First-principles data

We ran full matrix elements in PBEsol, on HSE06's bands on Ca2PI in R-3m (remark: not converged) and found that its full-matrix-element electron mobility is 57 cm2/V·s.
We ran full matrix elements in PBEsol, on HSE06's bands on TlScSe2 in R-3m (carriers: electrons) and found that its full-matrix-element electron mobility is 23 cm2/V·s.
We ran full matrix elements in PBEsol, on HSE06's bands on InGeO3 in C2/m (carriers: electrons) and found that its full-matrix-element electron mobility is 96 cm2/V·s.
We ran full matrix elements in PBEsol, on HSE06's bands on ZnGa2GeN4 in Pmn21 (carriers: electrons) and found that its full-matrix-element electron mobility is 1300 cm2/V·s.
When Y2Te3 in Immm is calculated with full matrix elements in PBEsol, on HSE06's bands, the full-matrix-element electron mobility is 140 cm2/V·s.